SnZn₆Cu₆ (space group Immm, orthorhombic) was studied in r²SCAN, where its average Bader volume per Cu atom equals 12.8 Å3, its average Bader volume per Zn atom equals 13.5 Å3 and its average Bader volume per Sn atom equals 21.7 Å3.